First-principles data

TPSS gives TiSrP2O8 in C2/c (remark: doubtful: it includes the strain energy of another functional's geometry) a formation enthalpy of -2.74 eV atom⁻¹.

LDA predicts that GeSi2 in I41/amd has a formation enthalpy of 0.01 eV atom⁻¹.

r2SCAN predicts that the (001) surface of AlPrGe in I41md (terminated by a half-occupied layer of Pr, with Al beneath) has a vacuum work function of 3.19 eV.

DD-r2SCANH with spin-orbit coupling predicts that InY3O6 in R-3 has a DD-r²SCANH Eg(min. direct) − Eg(fundamental) of 0.16 eV.

r2SCAN with spin–orbit coupling gives ZnAgF6 in R-3 a m_orb(Ag) for M ∥ [0.81 1 0.23] of 0.010 Bohr magnetons, a m_orb(F) for M ∥ [0.81 1 0.23] of 0.001 Bohr magnetons, a m_orb(Ag) for M ∥ [1 0.23 −0.26] of 0.073 Bohr magnetons and a m_orb(F) for M ∥ [1 0.23 −0.26] of -0.003 Bohr magnetons.

BEEF-vdW gives the (110) surface of TaPt in P4/mmm (13.8 Å film) a computed energy gap of 0.00 eV. In the lab, bulk TaPt (phase not stated) shows a band gap of 0 eV (a metal, no gap).

HSE06 gives the Sn_Ge-P_Si associate in zinc-blende Si0.5Ge0.5 (an ordered alloy) (remark: P_Si–Sn_Ge(+1) can rearrange into a lower defect; P_Si(+1) can rearrange into a lower defect; Sn_Ge(0) can rearrange into a lower defect) an association energy for P_Si• + Sn_Ge× → (P_Si-Sn_Ge)• (energy released on pairing) of 0.18 eV.

r2SCAN gives BaZn2F6 in C2/m an E above hull of 52 meV per atom, a cohesion energy of 4.23 eV atom⁻¹ and a crystal density of 4.43 g cm⁻³.